According to r2SCAN meta-GGA, Ag$_2$BeSnS$_4$ [I$\bar{4}$] has a nearest-neighbour bond length d(Be–S) of 2.12 Å, a nearest-neighbour bond length d(Sn–S) of 2.42 Å and a nearest-neighbour bond length d(Ag–S) of 2.55 Å.

According to r²SCAN+rVV10, Cs$_3$Ag$_2$NpBr$_9$ [P$\bar{3}$m1] has a nearest-neighbour bond length d(Ag–Br) of 2.70 Å, a nearest-neighbour bond length d(Np–Br) of 2.77 Å and a nearest-neighbour bond length d(Cs–Br) of 3.67 Å.

At the r²SCAN+rVV10 level, C11H9N3O [P-1] shows a nearest-neighbour bond length d(H–N) of 1.02 Å, a nearest-neighbour bond length d(C–H) of 1.08 Å, a nearest-neighbour bond length d(C–O) of 1.23 Å and a nearest-neighbour bond length d(C–N) of 1.33 Å.

According to r2SCAN meta-GGA, Nb5Mo4 [I4/mmm] has a d$_{NN}$(Mo–Mo) of 2.76 Å and a nearest-neighbour bond length d(Nb–Mo) of 2.76 Å.

According to r²SCAN+rVV10, rock-salt RbI has a nearest-neighbour bond length d(Rb–I) of 3.65 Å.

At the r²SCAN+U level, Cs$_2$V$_4$O$_9$ [P4$_2$/m] shows a nearest-neighbour bond length d(V–O) of 1.63 Å and a nearest-neighbour bond length d(Cs–O) of 3.18 Å.

According to r2SCAN meta-GGA, La$_4$Ir [Cmce] has a nearest-neighbour bond length d(La–Ir) of 2.87 Å.

According to r²SCAN+rVV10, HgIn$_2$NpBr$_6$ [R3] has a nearest-neighbour bond length d(Np–Br) of 2.76 Å, a nearest-neighbour bond length d(In–Br) of 3.17 Å and a nearest-neighbour bond length d(Hg–In) of 3.33 Å.

According to r2SCAN meta-GGA, SrNi2Ir [R3m] has a nearest-neighbour bond length d(Ni–Ir) of 2.41 Å, a d$_{NN}$(Ni–Ni) of 2.42 Å and a nearest-neighbour bond length d(Sr–Ni) of 2.82 Å.

At the r²SCAN+rVV10 level, Rb$_2$Ca(SeO$_3$)$_2$ [R$\bar{3}$m] shows a nearest-neighbour bond length d(Se–O) of 1.70 Å, a nearest-neighbour bond length d(Ca–O) of 2.33 Å and a nearest-neighbour bond length d(Rb–O) of 3.01 Å.

According to r2SCAN meta-GGA, Ca$_2$Cu$_3$Ga$_5$ [P$\bar{4}$m2] has a nearest-neighbour bond length d(Cu–Ga) of 2.36 Å, a d$_{NN}$(Cu–Cu) of 2.40 Å, a d$_{NN}$(Ga–Ga) of 2.63 Å and a nearest-neighbour bond length d(Ca–Cu) of 3.19 Å.

According to r2SCAN meta-GGA, Mg$_2$NF [R$\bar{3}$m] has a nearest-neighbour bond length d(Mg–N) of 2.09 Å and a nearest-neighbour bond length d(Mg–F) of 2.38 Å.

According to r2SCAN meta-GGA, PbZrO$_3$ [Cm] has a nearest-neighbour bond length d(Zr–O) of 2.02 Å and a nearest-neighbour bond length d(Pb–O) of 2.33 Å.

According to r2SCAN meta-GGA, Rb$_2$NpO$_2$F$_4$ [C2/m] has a nearest-neighbour bond length d(Np–O) of 1.79 Å, a nearest-neighbour bond length d(Np–F) of 2.18 Å and a nearest-neighbour bond length d(Rb–F) of 2.88 Å.

At the r2SCAN meta-GGA level, LaAu$_2$In$_2$ [P4/nmm] shows a nearest-neighbour bond length d(Au–In) of 2.65 Å and a nearest-neighbour bond length d(La–In) of 3.53 Å.

At the r²SCAN+rVV10 level, C$_7$H$_8$Cl$_2$Pt [C2/c] shows a nearest-neighbour bond length d(C–H) of 1.08 Å, a nearest-neighbour bond length d(Pt–C) of 2.14 Å and a nearest-neighbour bond length d(Pt–Cl) of 2.32 Å.

At the r2SCAN meta-GGA level, YAu$_2$ZnGa [I$\bar{4}$m2] shows a nearest-neighbour bond length d(Au–Ga) of 2.64 Å, a nearest-neighbour bond length d(Au–Zn) of 2.64 Å and a nearest-neighbour bond length d(Y–Au) of 3.11 Å.

At the r2SCAN meta-GGA level, Fe3Rh5 [Cmmm] shows a nearest-neighbour bond length d(Fe–Rh) of 2.49 Å and a d$_{NN}$(Rh–Rh) of 2.63 Å.

At the r2SCAN meta-GGA level, Sc2NiCu [Fm-3m] shows a nearest-neighbour bond length d(Sc–Cu) of 2.76 Å and a nearest-neighbour bond length d(Sc–Ni) of 2.76 Å.

According to r2SCAN meta-GGA, V$_6$CrFe [C2/m] has a nearest-neighbour bond length d(V–Cr) of 2.53 Å, a nearest-neighbour bond length d(V–Fe) of 2.53 Å and a d$_{NN}$(V–V) of 2.53 Å.

According to r2SCAN meta-GGA, Mn$_3$CrSe$_6$ [R$\bar{3}$] has a nearest-neighbour bond length d(Mn–Se) of 2.55 Å and a nearest-neighbour bond length d(Cr–Se) of 2.56 Å.

According to r2SCAN meta-GGA, Ni$_2$ZnIn [Fm$\bar{3}$m] has a nearest-neighbour bond length d(Ni–In) of 2.59 Å and a nearest-neighbour bond length d(Ni–Zn) of 2.59 Å.

At the r²SCAN+rVV10 level, Pr$_2$(C$_2$O$_4$)$_3$·6H$_2$O [P$\bar{1}$] shows a nearest-neighbour bond length d(H–O) of 0.97 Å, a nearest-neighbour bond length d(C–O) of 1.25 Å and a nearest-neighbour bond length d(Pr–O) of 2.47 Å.

At the r2SCAN meta-GGA level, ordered Zr$_{0.5}$Ti$_{0.5}$O$_2$ [P2$_1$/c] shows a nearest-neighbour bond length d(Ti–O) of 1.94 Å and a nearest-neighbour bond length d(Zr–O) of 2.08 Å.